Simulation summary

CsRbO in F-43m
functional: DFT-LDA
me*: 0.33 m_0

Sr6TiO8 in Fm-3m, No. 225, interstitial strontium, in the growth that favours it most
functional: r2SCAN with HSE06 band edges
remark: further charges may be stable
E_f(q = +2, EF = E_VBM): -7.58 eV
E_f(q = +1, EF = E_VBM): -4.18 eV

Ca2Ni2Zn3 in C2/m, No. 12
functional: r²SCAN
reflectance at 450 nm: 49 %
reflectance at 550 nm: 53 %
reflectance at 633 nm: 58 %
reflectance at 650 nm: 59 %

In2TiO5 in Pnma, No. 62, interstitial oxygen, in the growth that favours it most
functional: r2SCAN with HSE06 band edges
E_f(q = +2, EF = E_VBM): 0.49 eV
E_f(q = +1, EF = E_VBM): 1.12 eV
E_f(q = 0, EF = E_VBM): 2.58 eV
E_f(q = -1, EF = E_VBM): 5.40 eV
E_f(q = -2, EF = E_VBM): 7.24 eV